DFT results

* Mg2Co3Ni (No. 166): r²SCAN Re εr at 633 nm wavelength -11, imaginary part of the dielectric function at 633 nm 16
* HfZr5C4 (No. 12): r²SCAN Re εr at 633 nm wavelength -0.52, imaginary part of the dielectric function at 633 nm 13
* Y2PdPt4Al3 (P-4m2): r²SCAN Re εr at 633 nm wavelength -4.8, imaginary part of the dielectric function at 633 nm 16
* NiRuIr (No. 40): r²SCAN Re εr at 633 nm wavelength -17, imaginary part of the dielectric function at 633 nm 43
* MgPd2Zn2 (No. 12): r²SCAN Re εr at 633 nm wavelength -12, imaginary part of the dielectric function at 633 nm 10
* Y2CuN (No. 63): r²SCAN Re εr at 633 nm wavelength 4.0, imaginary part of the dielectric function at 633 nm 9.0
* La3Mg4Ge4 (No. 71): r²SCAN Re εr at 633 nm wavelength 9.9, imaginary part of the dielectric function at 633 nm 14
* Pd2CuSb (No. 225): r²SCAN Re εr at 633 nm wavelength 0.48, imaginary part of the dielectric function at 633 nm 9.0
* Nb14AlSn (P4/mmm): r²SCAN Re εr at 633 nm wavelength -7.7, imaginary part of the dielectric function at 633 nm 25
* LiRh2Zn3 (No. 65): r²SCAN Re εr at 633 nm wavelength -4.6, imaginary part of the dielectric function at 633 nm 18
* SrLa2SbN (No. 123): r2SCAN+rVV10 Re εr at 633 nm wavelength 0.12, imaginary part of the dielectric function at 633 nm 2.9
* La6Ge3I5 (C2/m): r2SCAN+rVV10 Re εr at 633 nm wavelength 6.7, imaginary part of the dielectric function at 633 nm 5.0